Mg$_{2}$Ti (P$\bar{3}$m1, No. 164) by optB86b-vdW → energy of formation 0.17 eV/atom
BeCa$_{2}$O$_{3}$ (Imm2, No. 44) by HSE06+BSE → binding energy of the lowest direct exciton 0.951 eV, refractive index at 589 nm with excitons 1.988
Ca$_{2}$Ni$_{7}$ (R$\bar{3}$m, No. 166) by r²SCAN → shear modulus 58.9 GPa, Young's modulus 152 GPa, Poisson ratio 0.29, density 6.51 g/cm³, hydrostatic bulk modulus 122 GPa, universal anisotropy index 0.13
C$_{17}$H$_{14}$CoN$_{2}$O$_{4}$ (P$\bar{1}$, No. 2) by r2SCAN+rVV10 → site moments (Co) 2.55 μB
BaLiPb$_{2}$ (P2$_{1}$/m, No. 11) by r²SCAN → energy of formation -0.59 eV/atom
IrO$_{6}$Pb$_{2}$Sr (P2$_{1}$/c, No. 14) by r²SCAN → mean Bader basin volume (Sr) 16.5 Å³, mean Bader basin volume (Pb) 21.2 Å³, mean Bader basin volume (Ir) 10.7 Å³, mean Bader basin volume (O) 13.4 Å³
B$_{2}$Ru$_{5}$ScY$_{2}$ (P4/mbm, No. 127) by r²SCAN → nearest neighbours (Ru–B) 2.22 Å, nearest neighbours (Sc–Ru) 2.75 Å, nearest neighbours (Y–B) 2.77 Å
BaTiF$_{6}$ (barium hexafluorotitanate) (R$\bar{3}$, No. 148) by r2SCAN with spin–orbit coupling → valence spin splitting 0.00 meV, valence spin splitting coefficient α 0.00 eV Å, conduction spin splitting 0.00 meV, conduction spin splitting coefficient α 0.00 eV Å
IrScZr$_{2}$ (Immm, No. 71) by r²SCAN → field gradient Vzz (Sc) -2.12 ×10²¹ V/m², field gradient's asymmetry (Sc) 0.77, quadrupole coupling size (Sc) 11.3 MHz, highest NQR line (Sc) 2.26 MHz, field gradient Vzz (Zr) 10.0 ×10²¹ V/m², field gradient's asymmetry (Zr) 0.33
orthorhombic SmAuAs₂ (Cmce) by r²SCAN → resistivity times mean free path along worst axis 258 ×10⁻¹⁶ Ω m²
Mo3Si4 (I4/mmm), (110) surface, ending in Mo3Si4 over Mo3Si4 by r²SCAN → work function 4.33 eV
BS$_{8}$W$_{3}$ (Pmc2$_{1}$, No. 26) by HSE06 → calculated least direct gap 2.33 eV, calculated band gap with spin-orbit coupling 2.09 eV
InSi$_{2}$Te$_{3}$Y$_{6}$ (C2/m, No. 12) by r2SCAN+rVV10 → colour CIELAB (L*) 65, colour CIELAB (a*) 3, colour CIELAB (b*) 0.00, colour CIELAB (C*) 3
Ba$_{3}$WO$_{6}$ (tribarium tungstate) (C2/m, No. 12) by r²SCAN → distance to the next valence band 0.18 eV
FeO$_{6}$Pb$_{2}$Zn (R3, No. 146), under uniaxial strain of +3% in the [0001] direction by PBEsol+DMFT → largest lasting moment of a d shell in the paramagnet 2.901 μB, largest instantaneous moment of a d shell 3.183 μB
BiCaCr$_{2}$O$_{8}$ (F222, No. 22) by r2SCAN+U → elastic constant (C44) 63.3 GPa, elastic constant (C55) 36.3 GPa, elastic constant (C66) 34.5 GPa
LaMgO$_{6}$SrTa (Pc, No. 7), Ca on the La site ($\mathrm{Ca_{La}}$), at the chemical potential limit most favorable to the defect by r2SCAN with HSE06 band edges → formation energy with Fermi level at valence band top (charge -1) 2.55 eV
Bi$_{2}$FO$_{4}$Tl (C2/m, No. 12) by GGA-PBEsol → mean electron mass 0.55 m_e
chalcopyrite zinc tin arsenide by r2SCAN+rVV10 → density 5.55 g/cm³, energy above competing phases -96 meV/atom, cohesive energy 3.05 eV/atom; vs observed: density = 5.53 g/cm³ (chalcopyrite, pycnometric)
Au$_{3}$Ge$_{4}$ (C2/m, No. 12) by r²SCAN → elastic constant (C46) 3.7 GPa
orthorhombic yttrium orthoferrite (Pnma, No. 62) by PBEsol, harmonic, on the crystal relaxed again in that → highest phonon at Γ with LO-TO splitting 558 cm⁻¹
Al$_{5}$W (10$\bar{1}$0) (P6$_{3}$22, No. 182), half a layer of Al termination above WAl$_{3}$ by r²SCAN → tensile surface stress averaged over directions 0.9 N/m
Ag$_{5}$AmRa$_{2}$S$_{6}$ (C2/m, No. 12) by r²SCAN → volume 24.2 Å³/atom
Gd$_{2}$Zr$_{2}$O$_{7}$ (gadolinium zirconate) (Fd$\bar{3}$m, No. 227) by r²SCAN → energy of formation -3.75 eV/atom
NbPd$_{4}$Zn$_{5}$ (P4/mmm, No. 123) by r²SCAN → bulk modulus 159 GPa
ScPd6Cu (Fm-3m) by r²SCAN → volume 15.0 Å³/atom
C$_{6}$Mn$_{2}$Y$_{3}$ (P6$_{3}$/m, No. 176) by r2SCAN with spin–orbit coupling → magnetic anisotropy constant -0.28 MJ/m³, magnetic anisotropy energy -0.12 meV per magnetic atom, spin magnetisation 0.24 T
Ga$_{2}$GeMgN$_{4}$ (I$\bar{4}$2m, No. 121), temperature: 300, mass of: N, mass: 32.0 by Boltzmann equation in PET-MAD, on a structure that the potential relaxed and DFT didn't, with N's mass set to 32 → mean lattice thermal conductivity at 300 K by the Boltzmann equation in a learned potential, with one element's mass changed 66.06 W/(m K), lattice thermal conductivity in its best direction at 300 K by the Boltzmann equation in a learned potential, with one element's mass changed 66.08 W/(m K), lattice thermal conductivity in its worst direction at 300 K by the Boltzmann equation in a learned potential, with one element's mass changed 66.03 W/(m K), ratio of the best direction's lattice thermal conductivity to the worst's at 300 K by the Boltzmann equation in a learned potential, with one element's mass changed 1.00, mean lattice thermal conductivity with one isotope of each element at 300 K by the Boltzmann equation in a learned potential, with one element's mass changed 70.10 W/(m K), mean width of the phonons, as a share of their frequency, at 300 K by the Boltzmann equation in a learned potential, with one element's mass changed 0.26 %
In$_{3}$Se$_{8}$UY$_{3}$ (R$\bar{3}$m, No. 166) by r2SCAN+rVV10 → mean electron mass 9.20 m_e
Ti6IrZn5 (Cmmm) by r²SCAN → elastic constant (C11) 254 GPa, elastic constant (C12) 41.9 GPa, elastic constant (C13) 125 GPa, elastic constant (C22) 255 GPa, elastic constant (C23) 130 GPa, elastic constant (C33) 166 GPa
CaF$_{6}$Pd$_{2}$ (C2/c, No. 15) by r²SCAN → nearest neighbours (Pd–F) 1.95 Å, nearest neighbours (Ca–F) 2.22 Å
VCoRu2 (P4/mmm) by r²SCAN → reflectance (450 nm) 69 %, reflectance (550 nm) 73 %, reflectance (633 nm) 71 %, reflectance (650 nm) 71 %